Crystal	Symmetry	Case	Method	Result
SrNi2P4 (strontium nickel phosphide)	Fddd	u: 8.5, double counting: fixed, bands: pbesol, kelvin: 600	PBEsol+DMFT at 600 K with U = 8.5 eV and a fixed double counting	magnetic ions' share of the states at the poorer edge of the gap by DMFT, taken as 0 if there is no gap or a wide band sets it 0.00 %
Mn-Pt compound Mn3Pt5	Cmmm	-	r2SCAN+DMFT at 600 K with a fixed double counting	magnetic ions' share of the states at the poorer edge of the gap by DMFT, taken as 0 if there is no gap or a wide band sets it 0.00 %; mean lasting moment of the Mn atoms by DMFT 3.87 μB
ThFe2SnC (thorium iron tin carbide)	Cmcm	double counting: fixed, bands: pbesol, kelvin: 600	PBEsol+DMFT at 600 K with a fixed double counting	magnetic ions' share of the states at the poorer edge of the gap by DMFT, taken as 0 if there is no gap or a wide band sets it 0.00 %
Fe-Co compound Fe5Co4	I4/mmm	double counting: fixed, bands: pbesol, kelvin: 600	PBEsol+DMFT at 600 K with a fixed double counting	magnetic ions' share of the states at the poorer edge of the gap by DMFT, taken as 0 if there is no gap or a wide band sets it 0.00 %
FeSiB	C2/m	-	PBEsol+DMFT at 600 K with a fixed double counting	magnetic ions' share of the states at the poorer edge of the gap by DMFT, taken as 0 if there is no gap or a wide band sets it 0.00 %; mean lasting moment of the Fe atoms by DMFT 0.50 μB
YMo3(BO3)4	R32	double counting: following, bands: r2scan, kelvin: 600	r2SCAN+DMFT at 600 K	magnetic ions' share of the states at the poorer edge of the gap by DMFT, taken as 0 if there is no gap or a wide band sets it 85 %
Cr3GaN (chromium gallium nitride)	P-4m2	-	PBEsol+DMFT at 600 K with a fixed double counting	magnetic ions' share of the states at the poorer edge of the gap by DMFT, taken as 0 if there is no gap or a wide band sets it 0.00 %
TaCoB2 (tantalum cobalt boride)	Pnma	double counting: fixed, bands: r2scan, kelvin: 600	r2SCAN+DMFT at 600 K with a fixed double counting	magnetic ions' share of the states at the poorer edge of the gap by DMFT, taken as 0 if there is no gap or a wide band sets it 0.00 %